We ran PBEsol+D3(BJ) on Au3AsS4 [Pmn21] (remark: doubtful: the gap is so narrow that the bands may be inverted) and found that its effective mass of electrons is 0.92 m_e.
When C5H6Cl2GaN [P-1, No. 2] is calculated with r2SCAN+rVV10 shifted to the HSE06 gap, the refractive index extrapolated to infinite wavelength is 1.73, the high-frequency relative permittivity is 3.00, the refractive index at 589 nm is 1.77, the long-wavelength birefringence is 0.181, the birefringence at 589 nm is 0.200 and the reciprocal dispersive power is 30.
When LaMgSi [Pnma, No. 62] is calculated with DFT (r2SCAN), the density of states at the Fermi level is 0.48 per eV per atom.
We ran DFT (r2SCAN) on LaPtAgAl2 [P4/nmm] and found that its ρ(300 K) is 35 μΩ cm.